formula & symmetry & case & functional & remark & result \\
\hline
Pd8Sn2Se & C2/m & 119Sn Mössbauer spectrum & DFT (r2SCAN) & - & δ(Sn) relative to CaSnO$_{3}$ or SnO$_{2}$ 1.48 mm/s; electric quadrupole splitting at the tin nucleus 0.55 mm/s; V$_{zz}$ at the Sn nucleus -6.15 ×10²¹ V/m²; η$_{Q}$(Sn) 0.69 \\
MgPtAuZn & I-4m2 & - & DFT (r2SCAN) & - & D(E$_{F}$) with spin-orbit interaction 0.38 per eV per atom \\
In$_{2}$TeS$_{2}$ & #109 & - & r2SCAN+rVV10 & - & elastic stiffness C11 40.9 GPa; elastic stiffness C12 9.0 GPa; elastic stiffness C13 11.5 GPa; elastic stiffness C33 36.7 GPa; elastic stiffness C44 14.4 GPa; elastic stiffness C66 9.4 GPa \\
Ni3ZnN & Pm-3m & O substituting for N, 1 in 8 & DFT (PBEsol) & - & electronic DOS in a window of about ±0.4 eV centered on the Fermi energy 0.705 states/eV per atom \\
wurtzite copper monoiodide & #186 & - & r2SCAN + spin-orbit coupling & - & SOC-induced split-off energy of the valence band 0.42 eV; valence-band spin splitting 0.00 meV; spin splitting of the conduction band 0.00 meV \\
Zn$_{2}$La$_{2}$BN$_{3}$ & #51 & - & DFT (r2SCAN) & - & calculated band-gap energy 0.00 eV \\
InRu$_{3}$Zr$_{2}$ & #123 & - & DFT (r2SCAN) & - & 400–700 nm absorption cross section per volume of a sphere in water in the small-particle limit 8.7 μm²/μm³; 700–1350 nm absorption cross section per volume of a sphere in water in the small-particle limit 5.4 μm²/μm³ \\
film of crystalline AlW on Al$_{2}$O$_{3}$, interfacial oxygen 2 nm⁻² & - & - & r2SCAN with HSE06 band edges & a learned potential made the glass; doubtful & E$_{F}$ − E$_{v}$ at the interface 4.379 eV \\